intermetallic MoWCo4Ni2 [Cmmm, No. 65] / HSE / longitudinal wave velocity of the polycrystalline aggregate: 6.394 km/s / transverse sound velocity v_t of the polycrystalline aggregate: 3.442 km/s / Debye temperature from elastic constants: 511.0 K
CrFe3 [Pm-3m] / MACE-MPA-0 (machine-learned potential) / longitudinal wave velocity of the polycrystalline aggregate: 4.698 km/s / transverse sound velocity v_t of the polycrystalline aggregate: 2.715 km/s / Debye temperature from elastic constants: 405.5 K
intermetallic KSrHgBi [F-43m, No. 216] / PET-MAD-S 1.6 (machine-learned potential) / longitudinal wave velocity of the polycrystalline aggregate: 2.641 km/s / transverse sound velocity v_t of the polycrystalline aggregate: 1.548 km/s / Debye temperature from elastic constants: 156.2 K
Ni7Si [Fm-3m] / SevenNet-l3i5 (machine-learned potential) / longitudinal wave velocity of the polycrystalline aggregate: 5.793 km/s / transverse sound velocity v_t of the polycrystalline aggregate: 3.001 km/s / Debye temperature from elastic constants: 453.1 K
intermetallic TaVSn2 [Imm2, No. 44] / GGA-PBEsol / longitudinal wave velocity of the polycrystalline aggregate: 4.889 km/s / transverse sound velocity v_t of the polycrystalline aggregate: 2.769 km/s / Debye temperature from elastic constants: 332.0 K
SnGe5Si5C [Cm, No. 8] / PET-OMat-S (machine-learned potential) / longitudinal wave velocity of the polycrystalline aggregate: 5.629 km/s / transverse sound velocity v_t of the polycrystalline aggregate: 3.287 km/s / Debye temperature from elastic constants: 393.0 K
intermetallic Nb3Ta [Fm-3m, No. 225] / PET-MAD-S 1.6 (machine-learned potential) / longitudinal wave velocity of the polycrystalline aggregate: 3.582 km/s / transverse sound velocity v_t of the polycrystalline aggregate: 1.274 km/s / Debye temperature from elastic constants: 163.7 K
RbK2P [Fm-3m] / MACE-MPA-0+D3(BJ) (machine-learned potential) / longitudinal wave velocity of the polycrystalline aggregate: 4.171 km/s / transverse sound velocity v_t of the polycrystalline aggregate: 2.192 km/s / Debye temperature from elastic constants: 235.6 K
Na2CdGeSe2S2 [C2, No. 5] / GGA-PBEsol / longitudinal wave velocity of the polycrystalline aggregate: 3.233 km/s / transverse sound velocity v_t of the polycrystalline aggregate: 1.655 km/s / Debye temperature from elastic constants: 196.1 K
MgLuCu2 [P4/mmm] / GGA-PBEsol / longitudinal wave velocity of the polycrystalline aggregate: 4.013 km/s / transverse sound velocity v_t of the polycrystalline aggregate: 2.215 km/s / Debye temperature from elastic constants: 285.8 K
Ti3CN2 [Immm] / GGA-PBEsol / longitudinal wave velocity of the polycrystalline aggregate: 10.28 km/s / transverse sound velocity v_t of the polycrystalline aggregate: 6.222 km/s / Debye temperature from elastic constants: 967.5 K
intermetallic PtNi2Zn [I-4m2, No. 119] / GGA-PBEsol / longitudinal wave velocity of the polycrystalline aggregate: 4.867 km/s / transverse sound velocity v_t of the polycrystalline aggregate: 2.338 km/s / Debye temperature from elastic constants: 339.7 K
AgMgZnGaS4 [I-4, No. 82] / GGA-PBEsol / longitudinal wave velocity of the polycrystalline aggregate: 5.062 km/s / transverse sound velocity v_t of the polycrystalline aggregate: 2.430 km/s / Debye temperature from elastic constants: 295.5 K
intermetallic MoNi4 [C2/m, No. 12] / GGA-PBEsol / longitudinal wave velocity of the polycrystalline aggregate: 5.830 km/s / transverse sound velocity v_t of the polycrystalline aggregate: 2.773 km/s / Debye temperature from elastic constants: 410.9 K
potassium rubidium palladium hydride K3RbPd2H4 [Amm2, No. 38] / GGA-PBEsol / longitudinal wave velocity of the polycrystalline aggregate: 3.051 km/s / transverse sound velocity v_t of the polycrystalline aggregate: 1.713 km/s / Debye temperature from elastic constants: 206.3 K
intermetallic CaAlAg4 [F-43m, No. 216] / MACE-MPA-0 (machine-learned potential) / longitudinal wave velocity of the polycrystalline aggregate: 3.495 km/s / transverse sound velocity v_t of the polycrystalline aggregate: 1.581 km/s / Debye temperature from elastic constants: 193.4 K
intermetallic W2Ni6MgZn3 [I4mm, No. 107] / GGA-PBEsol / longitudinal wave velocity of the polycrystalline aggregate: 5.292 km/s / transverse sound velocity v_t of the polycrystalline aggregate: 2.873 km/s / Debye temperature from elastic constants: 413.9 K
scandium tin carbide Sc6Sn2C [Fm-3m, No. 225] / SevenNet-0 (machine-learned potential) / longitudinal wave velocity of the polycrystalline aggregate: 4.328 km/s / transverse sound velocity v_t of the polycrystalline aggregate: 1.590 km/s / Debye temperature from elastic constants: 197.1 K
Ba4SeSTe2 [Pmm2, No. 25] / GGA-PBEsol / longitudinal wave velocity of the polycrystalline aggregate: 3.563 km/s / transverse sound velocity v_t of the polycrystalline aggregate: 2.019 km/s / Debye temperature from elastic constants: 199.6 K
Zn2TiGeO6 [R3] / HISS / longitudinal wave velocity of the polycrystalline aggregate: 8.081 km/s / transverse sound velocity v_t of the polycrystalline aggregate: 4.376 km/s / Debye temperature from elastic constants: 683.0 K
intermetallic MnPt6Ni5 [P2/m, No. 10] / GGA-PBEsol / longitudinal wave velocity of the polycrystalline aggregate: 4.711 km/s / transverse sound velocity v_t of the polycrystalline aggregate: 2.466 km/s / Debye temperature from elastic constants: 349.6 K
Hf2Zr6ON [Fm-3m, No. 225] / GGA-PBEsol / longitudinal wave velocity of the polycrystalline aggregate: 5.373 km/s / transverse sound velocity v_t of the polycrystalline aggregate: 3.005 km/s / Debye temperature from elastic constants: 379.0 K
intermetallic Ti6ZnAl [Pm-3, No. 200] / PET-OMAD-S (machine-learned potential) / longitudinal wave velocity of the polycrystalline aggregate: 6.020 km/s / transverse sound velocity v_t of the polycrystalline aggregate: 3.281 km/s / Debye temperature from elastic constants: 434.8 K
rock-salt PbSe [Fm-3m] / GGA-PBEsol / longitudinal wave velocity of the polycrystalline aggregate: 3.348 km/s / transverse sound velocity v_t of the polycrystalline aggregate: 1.894 km/s / Debye temperature from elastic constants: 205.5 K [experiment: longitudinal speed of sound 3220 m/s (NaCl type), transverse speed of sound 1760 m/s (NaCl type), Debye temperature 138 K (cubic, single crystal)]